{"formula": "Ta₂Al₃In", "sg": "Fmmm", "xc": "GGA-PBEsol", "bulk modulus B [GPa]": 98}
{"formula": "magnesium orthosilicate", "sg": "P3̄m1", "case": "Ir replacing Mg (Ir_Mg) (site 1 of 2), 1/12 substitution", "xc": "GGA-PBEsol", "substitutional energy [eV]": 8.3}
{"formula": "PdCu₆Au", "sg": "P6̄m2", "xc": "r2SCAN meta-GGA", "interband ε2 averaged over 800–2500 nm": 32}
{"formula": "CoSn4Bi", "sg": "C2/c", "xc": "r2SCAN meta-GGA", "absolute value of eQV_zz/h at the bismuth nucleus [MHz]": 324, "highest pure quadrupole resonance frequency of bismuth [MHz]": 53.4}
{"formula": "K₂YbMoO₄(PO₄)", "sg": "Ibca", "xc": "r2SCAN meta-GGA", "computed smallest valence-to-conduction band separation at the same k-point [eV]": 0.99, "computed Eg^SOC [eV]": 0.79}
{"formula": "Fr2SnBrCl5", "sg": "I4mm", "xc": "r²SCAN+rVV10", "energy above the convex hull [meV atom⁻¹]": 3, "calculated density [g cm⁻³]": 4.69, "formation energy with SOC [eV per atom]": -1.776}
{"formula": "CaSeO₄·2H₂O", "sg": "C2/c", "xc": "r²SCAN+rVV10", "modulus of rigidity (G) [GPa]": 17.4, "modulus of elasticity in tension [GPa]": 46.5, "Poisson coefficient": 0.33, "calculated density [g cm⁻³]": 2.83, "hydrostatic bulk modulus [GPa]": 45.0, "universal elastic anisotropy (AU)": 1.4, "experiment": "density = 2.68 g/cm³ (293 K)"}
{"formula": "Mo₂SSe₃", "sg": "Cm", "case": "at p = 0.5 GPa", "xc": "vdW-DF-C09", "computed band gap [eV]": 0.0}
{"formula": "MgScO(BO₃)", "sg": "Pnma", "xc": "r2SCAN meta-GGA", "stiffness matrix element C11 [GPa]": 291, "stiffness matrix element C12 [GPa]": 71.0, "stiffness matrix element C13 [GPa]": 101, "stiffness matrix element C22 [GPa]": 217, "stiffness matrix element C23 [GPa]": 94.7, "stiffness matrix element C33 [GPa]": 285}
{"formula": "Cd₂Zn₃S₂Se₃", "sg": "Imm2", "case": "-0.75% uniaxial strain parallel to [010]", "xc": "GGA-PBEsol", "softest optical mode frequency at q = 0 (negative if unstable) [1/cm]": 33.77}
{"formula": "CaRuO₄", "sg": "I4₁/amd", "xc": "r2SCAN meta-GGA", "mean local plus induced spin moment per Ru atom [μB]": 1.89}
{"formula": "Na₂LiAlAs₂", "sg": "Cmce", "xc": "r²SCAN shifted to the HSE06 gap", "n (E ∥ a, λ = 589 nm)": 3.19, "real part of the refractive index for E ∥ b at 589 nm": 2.95, "refractive index for 589 nm light polarised parallel to the c-axis": 3.13}